We ran phonons alone in r2SCAN, at 300 K on Zr2Ge [I4/mcm] and found that its electronic mean free path ℓ at T = 300 K is 8.9 nm and its phonon-limited electrical resistivity at 300 K (r2SCAN, including any spin-orbit correction) is 21.37 μΩ·cm.